formula & symmetry & theory & hole effective mass along the a axis [m0] & valence-band hole effective mass at an angle of 6° to c [m0] \\
\hline
triclinic C$_{42}$H$_{24}$N$_4$ & P-1, triclinic & r²SCAN+rVV10 & 0.64 & 26 \\